Simulation summary

Ti$_5$Si$_3$ (pentatitanium trisilicide) [P6$_3$/mcm, No. 193]
functional: r2SCAN
current spin polarisation (positive for majority spin): 0.00 %
minimum directional plasma frequency: 2.26 eV
maximum plasma frequency over all directions: 3.12 eV
ρλ: 21.9 10⁻¹⁶ Ω m²
minimum ρλ over the transport axes: 16.1 10⁻¹⁶ Ω m²
ρ$_{0λ}$ along the worst transport axis: 26.7 10⁻¹⁶ Ω m²

Ag15ZnIn4 [P4/mmm]
functional: r2SCAN
real part of the dielectric constant at a wavelength of 633 nm: -20
imaginary relative permittivity (2nk) at 633 nm: 7.9

NiSb(PO4)2 [P21/m]
functional: r²SCAN+U
elastic constant C$_{44}$: 38.9 GPa
elastic constant C$_{55}$: 45.0 GPa
elastic constant C$_{66}$: 39.5 GPa
elastic constant C$_{15}$: -7.4 GPa
elastic constant C$_{25}$: 15.7 GPa
elastic constant C$_{35}$: -1.3 GPa

SrIr2O4 [Pnma], (100) surface
functional: r2SCAN
valence band maximum below the vacuum level: 1.63 eV

magnesium cerium cobalt phosphide MgCeCo$_2$P$_2$ [P-3m1, No. 164]
functional: SevenNet-l3i5 (machine-learned potential)
polycrystalline shear modulus in the Voigt-Reuss-Hill approximation: 53.58 GPa
modulus of elasticity (Hill average): 141.5 GPa
elastic stiffness constant C$_{11}$: 223.1 GPa
elastic stiffness constant C$_{12}$: 104.4 GPa
elastic stiffness constant C$_{13}$: 88.99 GPa
elastic stiffness constant C$_{33}$: 181.6 GPa

SrCoAs2O7 [P21/c]
functional: r²SCAN+U
square root of the a-axis mean-square displacement of As at 298 K: 0.074 Å
r.m.s. amplitude of vibration of arsenic parallel to the b axis at 298 K: 0.079 Å
rms displacement of As along c at 298 K: 0.076 Å
square root of the a-axis mean-square displacement of O at 298 K: 0.102 Å
r.m.s. amplitude of vibration of oxygen parallel to the b axis at 298 K: 0.102 Å
rms displacement of O along c at 298 K: 0.100 Å

In$_3$SnBi intermetallic [C2/m, No. 12]
functional: r²SCAN+rVV10
real part of the dielectric constant at a wavelength of 633 nm: -35
imaginary relative permittivity (2nk) at 633 nm: 22

TiNbSn intermetallic [Cmcm, No. 63], (010) facet, terminated by Ti over Sn
functional: r2SCAN
workfunction: 3.86 eV

Zr3Cu2Zn3 [P-62m]
functional: r2SCAN
mean atoms-in-molecules (AIM) charge on Zr: 1.46 e
mean atoms-in-molecules (AIM) charge on Cu: -1.18 e
mean atoms-in-molecules (AIM) charge on Zn: -0.67 e

Ru3CuAl6 [Amm2]
functional: PBEsol
bulk modulus B: 172 GPa

Sr5Ga2As [I4/mcm]
functional: r2SCAN
4p-projected electron count per As site in the occupied bands: 4.9
normalized first moment of the occupied As 4p projected density of states about E$_F$: -2.30 eV

γ-indium monoselenide [R3m, No. 160]
functional: r²SCAN+D3(BJ)
lattice parameter along the a axis: 4.023 Å
length of lattice vector c: 25.31 Å
mass density: 5.442 g/cm^3
mean nearest-neighbour (NN) spacing: 2.645 Å
lab value: a = 4.001 Å (γ, single crystal), density 5.53 g/cm³ (rhombohedral)

thallium indium chloride TlInCl$_6$ [C2, No. 5], -1.2% (001) biaxial strain
functional: rev-vdW-DF2
volume: 26.8 Å³ per atom

MnFe intermetallic [Cm, No. 8]
functional: r2SCAN
mean atoms-in-molecules (AIM) basin volume for Mn: 12.4 Å3
mean atoms-in-molecules (AIM) basin volume for Fe: 12.9 Å3

N$_2$S$_2$Ti$_3$Zr [P3m1, No. 156]
functional: HSE12s
average DOS within approximately ±0.2 eV of the Fermi level: 0.346 states/eV per atom

indium gallium antimonide InGa$_2$Sb$_3$ [C222$_1$, No. 20]
functional: r2SCAN
lowest zone-center optical phonon frequency (negative if imaginary): 44.82 cm^-1
isotropic average of the lattice thermal conductivity tensor at 300 K: 13.97 W/(m K)
mean phonon thermal conductivity κ$_{ph}$ at 300 K, excluding phonon-isotope scattering: 14.09 W/(m K)